Simulation summary

Compound; Symmetry; Functional; Result
La₂(SO₄)₃; R3̄c, #167; DFT-r2SCAN; "modulus of the sulfur nuclear quadrupole coupling e²Qq/h 0.538 MHz; highest ν_NQR(S) 0.269 MHz"
cubic perovskite BaOsO₃; -; DFT-r2SCAN; "modulus of the oxygen nuclear quadrupole coupling e²Qq/h 7.46 MHz; highest ν_NQR(O) 2.24 MHz"
Ti₄CrSi₃; I4/mcm, #140; DFT-r2SCAN; "modulus of the chromium nuclear quadrupole coupling e²Qq/h 8.14 MHz; highest ν_NQR(Cr) 4.09 MHz"
Zr₆RuBi₂; P6̄2m, #189; DFT-r2SCAN; "modulus of the bismuth nuclear quadrupole coupling e²Qq/h 13.0 MHz; highest ν_NQR(Bi) 2.17 MHz"
HfTi₂MnCo₈; R3m, #160; DFT-r2SCAN; "modulus of the manganese nuclear quadrupole coupling e²Qq/h 2.97 MHz; highest ν_NQR(Mn) 0.892 MHz"
CsCmGeS₄; P2₁2₁2₁, #19; r2SCAN+rVV10; "modulus of the germanium nuclear quadrupole coupling e²Qq/h 13.7 MHz; highest ν_NQR(Ge) 2.20 MHz"
Ca₂MgAu₄Si₃; P4̄m2, #115; DFT-r2SCAN; "modulus of the magnesium nuclear quadrupole coupling e²Qq/h 0.242 MHz; highest ν_NQR(Mg) 0.073 MHz"
Zr₃N; R3̄c, #167; DFT-r2SCAN; "modulus of the nitrogen nuclear quadrupole coupling e²Qq/h 0.123 MHz; highest ν_NQR(N) 0.092 MHz"
Na₂Li₂NiF₆; P3̄1m, #162; r2SCAN+U; "modulus of the lithium nuclear quadrupole coupling e²Qq/h 0.083 MHz; highest ν_NQR(Li) 0.041 MHz; Vzz at the Ni nucleus 0.197 ×10²¹ V/m²; electric field gradient asymmetry η at the nickel nucleus 0.00; modulus of the nickel nuclear quadrupole coupling e²Qq/h 0.773 MHz; highest ν_NQR(Ni) 0.386 MHz"
Ba₂Ca₄Bi₃F₂; I4/mmm, #139; r2SCAN+rVV10; "modulus of the calcium nuclear quadrupole coupling e²Qq/h 1.82 MHz; highest ν_NQR(Ca) 0.388 MHz; Vzz at the F nucleus -2.94 ×10²¹ V/m²; electric field gradient asymmetry η at the fluorine nucleus 0.00"
In₂GaBi; P4/mmm, #123; r2SCAN+rVV10; "modulus of the gallium nuclear quadrupole coupling e²Qq/h 12.3 MHz; highest ν_NQR(Ga) 6.13 MHz; Vzz at the Bi nucleus 11.1 ×10²¹ V/m²; electric field gradient asymmetry η at the bismuth nucleus 0.00; modulus of the bismuth nuclear quadrupole coupling e²Qq/h 113 MHz; highest ν_NQR(Bi) 18.8 MHz"
Zr₂AuAl; Pmmm, #47; DFT-r2SCAN; "modulus of the aluminum nuclear quadrupole coupling e²Qq/h 8.07 MHz; highest ν_NQR(Al) 2.40 MHz"